Calculated properties

Al2PAs in R-3m, #166; r²SCAN; cell volume V (hexagonal axes): 539.2 Å³; number of atoms in the cell: 24; volume per atom: 22.47 Å³